r²SCAN run on palladium zinc silicide Pd3Zn2Si (Cmmm) finished: reflectivity for light of wavelength 450 nm = 33 %, reflectivity for light of wavelength 550 nm = 54 %, reflectivity for light of wavelength 633 nm = 74 %, reflectivity for light of wavelength 650 nm = 77 %
r²SCAN run on Ti-Pt compound TiPt (Pnma) finished: reflectivity for light of wavelength 450 nm = 53 %, reflectivity for light of wavelength 550 nm = 51 %, reflectivity for light of wavelength 633 nm = 52 %, reflectivity for light of wavelength 650 nm = 53 %
r²SCAN run on Sc-Ru-Al compound ScRu2Al (Imm2) finished: reflectivity for light of wavelength 450 nm = 54 %, reflectivity for light of wavelength 550 nm = 55 %, reflectivity for light of wavelength 633 nm = 53 %, reflectivity for light of wavelength 650 nm = 53 %
r²SCAN run on Ti3Al2O (P4132) finished: reflectivity for light of wavelength 450 nm = 51 %, reflectivity for light of wavelength 550 nm = 52 %, reflectivity for light of wavelength 633 nm = 52 %, reflectivity for light of wavelength 650 nm = 53 %
r²SCAN run on Ni2ScYB2C2 (P4mm) finished: reflectivity for light of wavelength 450 nm = 48 %, reflectivity for light of wavelength 550 nm = 48 %, reflectivity for light of wavelength 633 nm = 50 %, reflectivity for light of wavelength 650 nm = 49 %
r²SCAN run on La2Al2Ge2C (C2/m) finished: reflectivity for light of wavelength 450 nm = 49 %, reflectivity for light of wavelength 550 nm = 50 %, reflectivity for light of wavelength 633 nm = 46 %, reflectivity for light of wavelength 650 nm = 46 %
r²SCAN run on Ta-Fe compound TaFe3 (Fm-3m) finished: reflectivity for light of wavelength 450 nm = 50 %, reflectivity for light of wavelength 550 nm = 56 %, reflectivity for light of wavelength 633 nm = 57 %, reflectivity for light of wavelength 650 nm = 56 %
r²SCAN run on SrZn2Ga6 (P4/mmm) finished: reflectivity for light of wavelength 450 nm = 77 %, reflectivity for light of wavelength 550 nm = 76 %, reflectivity for light of wavelength 633 nm = 75 %, reflectivity for light of wavelength 650 nm = 74 %
r2SCAN+rVV10 run on La-Cu-Bi compound La4Cu3Bi8 (P-4m2) finished: reflectivity for light of wavelength 450 nm = 49 %, reflectivity for light of wavelength 550 nm = 46 %, reflectivity for light of wavelength 633 nm = 45 %, reflectivity for light of wavelength 650 nm = 45 %
r²SCAN run on Sm-Ni-In compound Sm2Ni2In (Cmmm) finished: reflectivity for light of wavelength 450 nm = 51 %, reflectivity for light of wavelength 550 nm = 54 %, reflectivity for light of wavelength 633 nm = 57 %, reflectivity for light of wavelength 650 nm = 57 %
r²SCAN run on Y-Ti-Ru compound YTi2Ru3 (P4/mmm) finished: reflectivity for light of wavelength 450 nm = 58 %, reflectivity for light of wavelength 550 nm = 56 %, reflectivity for light of wavelength 633 nm = 59 %, reflectivity for light of wavelength 650 nm = 59 %
r²SCAN run on LaRhSn (P-62m) finished: reflectivity for light of wavelength 450 nm = 49 %, reflectivity for light of wavelength 550 nm = 52 %, reflectivity for light of wavelength 633 nm = 49 %, reflectivity for light of wavelength 650 nm = 48 %
r2SCAN+rVV10 run on Hf-Cu-Bi compound HfCuBi (I4/mmm) finished: reflectivity for light of wavelength 450 nm = 55 %, reflectivity for light of wavelength 550 nm = 53 %, reflectivity for light of wavelength 633 nm = 59 %, reflectivity for light of wavelength 650 nm = 59 %
r²SCAN run on Ba-Zn-Sn compound Ba2Zn2Sn (Cmmm) finished: reflectivity for light of wavelength 450 nm = 47 %, reflectivity for light of wavelength 550 nm = 43 %, reflectivity for light of wavelength 633 nm = 45 %, reflectivity for light of wavelength 650 nm = 48 %
r²SCAN run on Mg2Rh5GaB2 (P4/mbm) finished: reflectivity for light of wavelength 450 nm = 46 %, reflectivity for light of wavelength 550 nm = 47 %, reflectivity for light of wavelength 633 nm = 48 %, reflectivity for light of wavelength 650 nm = 48 %
r²SCAN run on MgPd4Zn2Ge (P4/mmm) finished: reflectivity for light of wavelength 450 nm = 44 %, reflectivity for light of wavelength 550 nm = 51 %, reflectivity for light of wavelength 633 nm = 67 %, reflectivity for light of wavelength 650 nm = 69 %